Simulation summary

crystal, space group, case, functional, remark, result
Ba2CdSe2F2, "P-4m2, no. 115", -, MS-B86bl, -, calculated widest gap near the Fermi level 2.288 eV; calculated gap between filled and empty levels 2.288 eV
Hf2N2S, Immm, -, DFT-HSE06, -, calculated band gap 3.2 eV
MnSn2O6, "P4_2/mnm, no. 136", T/K = 300, r2SCAN+U, -, lattice thermal conductivity 29 W/(m K); isotopically pure lattice thermal conductivity 31 W/(m K); lattice thermal conductivity in 100 nm grains 14 W/(m K); lattice thermal diffusivity 11 mm²/s; isochoric heat capacity 2.71 MJ/(m³ K); heat capacity weighted anharmonic linewidth percent of frequency 0.78
Ca2La6CoRu, "Fm-3m, no. 225", -, DFT-r2SCAN, -, absorption of a small sphere in water (400 to 700 nm) 20 μm²/μm³; absorption of a small sphere in water (700 to 1350 nm) 6.6 μm²/μm³
Mg6ZnMnO8, "P4/mmm, no. 123", -, r2SCAN+U shifted to the HSE06 gap, -, refractive index at 589 nm (across c) 1.82; refractive index at 589 nm (along c) 1.80
HfTi2Si, "Cmcm, no. 63", -, DFT-r2SCAN, -, interband ε2 (0.5 eV) 42; interband ε2 (0.75 eV) 31; interband ε2 (1 eV) 29; interband ε2 (1.25 eV) 29; interband ε2 (1.5 eV) 32; interband ε2 (2 eV) 18
AgPdPtF6, P42nm, -, DFT-r2SCAN, -, density 6.48 g/cm³
AgMgGaTe3, "Cc, no. 9", -, DFT-HSE06, -, calculated least direct gap 1.56 eV; calculated band gap with spin-orbit coupling 1.39 eV; density 5.07 g/cm³; energy above competing phases 20 meV/atom
Ca3Ti2O7, "Imm2, no. 44", -, DFT-r2SCAN, -, electron mass (along c) 0.53 m_e; electron mass (along a) 0.82 m_e
Ba2MgAs2, Cmc21, -, r2SCAN+rVV10 and r2SCAN, -, largest shear thickness coupling k2 5.7 %; largest clamped film e31f 0.54 C/m²; largest harvesting figure 2.1 GPa
rutile magnesium fluoride, "P4_2/mnm, no. 136", "H in an interstitial position, under the most favorable growth conditions for the defect", r2SCAN with HSE06 band edges, further charges may be stable, formation energy with Fermi level at valence band top (charge +1) -2.82 eV; formation energy with Fermi level at valence band top (charge 0) 3.85 eV; formation energy with Fermi level at valence band top (charge -1) 10.50 eV
"MoO3(100) on a Gd3NbO7(100) substrate, coincidence cell 3", -, -, r2SCAN+rVV10, -, work of separation 0.682 J/m²; shortest distance across 2.40 Å; interface dipole 2.88 eV
Ti3AlN(111) contact to Ba5Ta4O15(0001), -, -, r2SCAN+rVV10 with HSE06 band edges, this method failed a lab check: a barrier's change between two metals on one substrate, electron barrier 0.40 eV; hole barrier 3.95 eV
TlNi2S3, "R-3m, no. 166", -, r2SCAN shifted to the HSE06 gap, -, calculated onset above band gap 0.10 eV; onset of direct absorption at 10 per μm 1.64 eV; direct absorption at 589 nm 41 per μm; efficiency of an ideal solar cell 0.5 μm thick by direct absorption 30.3 %
WNi4Rh, "C2/m, no. 12", -, DFT-r2SCAN, -, magnetisation 0.25 T; spin polarisation at Fermi level -3 %
NiIr, "Cm, no. 8", -, DFT-r2SCAN, -, formation energy 0.1 eV/atom